Compound & Symmetry & Method & Mixing enthalpy with respect to Fm$\bar{3}$m CdTe and Fm$\bar{3}$m CdS [meV per atom] \\
\hline
Cd2 S1 Te1 & P4/mmm & PET-OMat-S (machine-learned potential) & 91.57 \\